Simulation summary

La3IrPt2Zn3 (P-62m); DFT (r2SCAN); shear modulus 28.7 GPa; Young's modulus 77.9 GPa; Poisson ratio 0.36; density 10.2 g/cm³; hydrostatic bulk modulus 89.0 GPa; universal anisotropy index 0.38
Ge<sub>5</sub>AsTe<sub>4</sub> (I4/mmm); r2SCAN+rVV10; reflectance (450 nm) 79 %; reflectance (550 nm) 78 %; reflectance (633 nm) 80 %; reflectance (650 nm) 81 %
Li<sub>4</sub>MgRh<sub>2</sub>Ge (lithium magnesium rhodium germanide) (P-4m2); DFT (r2SCAN); formation energy -0.4 eV/atom
Li8NbO6 (P-1), at 300 K; DFT (r2SCAN); lattice thermal conductivity 4.2 W/(m K); isotopically pure lattice thermal conductivity 4.2 W/(m K); lattice thermal conductivity in 100 nm grains 3.4 W/(m K); lattice thermal diffusivity 1.2 mm²/s; isochoric heat capacity 3.46 MJ/(m³ K); heat capacity weighted anharmonic linewidth percent of frequency 4.9
BiAlTeO6 (P-31c), at 600 K; DFT (r2SCAN); frequency below which heat is carried (50%) 69 cm-1; frequency below which heat is carried (90%) 355 cm-1
Hg<sub>2</sub>GeSiAs<sub>4</sub> (I-4), T = 300 K; r2SCAN+rVV10; lattice thermal conductivity (a) 1.1 W/(m K); lattice thermal conductivity (b) 1.1 W/(m K); lattice thermal conductivity (c) 0.95 W/(m K)
Zn<sub>2</sub>TaN<sub>3</sub> (zinc tantalum nitride) (Cmc2<sub>1</sub>), (100) surface plane, film thickness 4.9 Å; HISS; calculated smallest direct gap 4.172 eV
C<sub>9</sub>H<sub>10</sub>O<sub>3</sub> (P2<sub>1</sub>); r2SCAN+rVV10; nearest neighbours (H–O) 1.00 Å; nearest neighbours (C–H) 1.08 Å; nearest neighbours (C–O) 1.23 Å